GaInO3 II, at 6 GPa / HSE06@PBE / calculated band gap 3.4 eV [measured: GaInO3 (β-Ga2O3 type, C2/m) at ambient pressure: band gap 3.3 eV (approximate)]
CdBaP2O7 (P-1) / G0W0 with spin-orbit coupling / calculated band gap 7.0 eV
gamma-WSr3O6 / HSE06 hybrid DFT / calculated band gap 4.6 eV
CeSc4Al5 intermetallic (R-3m) / r2SCAN meta-GGA / calculated band gap 0.0 eV
ThSiO4 (I4_1/amd) / r²SCAN+rVV10 / calculated band gap 5.6 eV
Cs2BiF5 (cesium bismuth fluoride) (I4mm) / G0W0 with spin-orbit coupling / calculated band gap 7.9 eV
Ra2TiSnO6 (radium titanium tin oxide) (Fm-3m) / HSE06 hybrid DFT / calculated band gap 4.2 eV
WSe2 (tungsten selenide), nanosheet / PBE0@PBE / calculated band gap 2.7 eV